With r²SCAN, we obtain for Nb2RhAl3 [P63/mmc] a ⟨ε_2^inter⟩ (800–2500 nm) of 42.

Calculations on Au₄AgCu₂ [Pbam, no. 55] with r²SCAN yield a ⟨ε_2^inter⟩ (800–2500 nm) of 25.